DFT results

Task: estimate the r2SCAN+rVV10 with HSE06 band edges result for Im-3m Na(110) on P21/c Pb2O3(10-1) (remark: this method failed a lab check: a barrier's change between two metals on one substrate).
Answer: electron barrier height 0.166 eV and hole barrier height 1.82 eV

Task: estimate the r2SCAN with HSE06 band edges result for Os on AlP(001) (remark: this method failed a lab check: a barrier's change between two contacts on one III–V crystal; this method failed a lab check: a barrier's change between two nitrides or other such compounds on Si or Ge).
Answer: electron barrier height 0.590 eV and hole barrier height 1.67 eV

Task: estimate the r2SCAN+rVV10 with HSE06 band edges result for a Ta₂Se₃(101̄) [P2₁/m]/HfO₂(110) [Fm3̄m] stack (remark: this method failed a lab check: a barrier's change between two metals on one substrate).
Answer: electron barrier height 1.40 eV and hole barrier height 4.03 eV

Task: estimate the r2SCAN+rVV10 with HSE06 band edges result for Ca-terminated CaSnO₃(010) covered by Ag(001).
Answer: electron barrier height 0.98 eV